Calculated properties

When P6/mmm TaB2(10-11) on Fm-3m CaF2(110) is calculated with r2SCAN+rVV10 with HSE06 band edges (remark: this method failed a lab check: a barrier's change between two metals on one substrate), the φBn is 3.03 eV and the φBp is 6.46 eV.
When Ho on CdZnTe2(110) is calculated with r2SCAN with HSE06 band edges (remark: this method failed a lab check: a barrier's change between two contacts on one III–V crystal; this method failed a lab check: a barrier's change between two nitrides or other such compounds on Si or Ge; 4f levels left out), the φBn is 0.0128 eV and the φBp is 1.46 eV.
We ran r2SCAN+rVV10 with HSE06 band edges on P63/mmc Er(0001) on P42/mnm SnO2(100) (remark: this method failed a lab check: a barrier's change between two metals on one substrate; 4f levels left out) and found that its φBn is -0.73 eV and its φBp is 3.58 eV.
We ran r2SCAN+rVV10 with HSE06 band edges on antimony(0001) on top of tin monoxide (001) and found that its φBn is -0.101 eV.
We ran r2SCAN with HSE06 band edges on the dinickel boride–diamond(111) interface (remark: this method failed its lab check) and found that its φBn is 4.56 eV and its φBp is 0.74 eV.
When tetragonal TaMoN(001) on top of tetragonal Ba₃In₂O₆(001) is calculated with r2SCAN+rVV10 with HSE06 band edges (remark: this method failed a lab check: a barrier's change between two metals on one substrate), the φBn is -0.59 eV and the φBp is 2.71 eV.
We ran r2SCAN with HSE06 band edges on TiNi3 on GaN(000-1) (remark: this method failed its lab check) and found that its φBn is 1.08 eV and its φBp is 2.07 eV.
We ran r2SCAN+rVV10 with HSE06 band edges on cubic nickel monoaluminide (110) on top of cubic gallium phosphide (110) (remark: this method failed a lab check: a barrier's change between two metals on one substrate) and found that its φBn is 0.91 eV and its φBp is 1.30 eV.
We ran r2SCAN+rVV10 with HSE06 band edges on orthorhombic ZrPtGe(001) on top of rhombohedral Ba₂NF(0001) (remark: this method failed a lab check: a barrier's change between two metals on one substrate) and found that its φBn is 1.21 eV and its φBp is 0.63 eV.
We ran r2SCAN+rVV10 with HSE06 band edges on Cmcm YGe(111) on R-3m Ba3Nb2O8(01-15) (remark: this method failed a lab check: a barrier's change between two metals on one substrate) and found that its φBn is 1.73 eV and its φBp is 4.46 eV.
When the TiOs–silicon(111) interface is calculated with r2SCAN with HSE06 band edges (remark: this method failed its lab check), the φBn is 0.30 eV and the φBp is 0.82 eV.
We ran r2SCAN with hybrid band edges on the a-Ti₀.₈Ga₀.₂O₁.₉–gallium arsenide interface (remark: a learned potential made the glass; this method failed its lab check) and found that its conduction band offset (CBO, Ti₀.₈Ga₀.₂O₁.₉ relative to GaAs) is 0.696 eV and its valence band offset (VBO, barrier for holes) is 2.906 eV.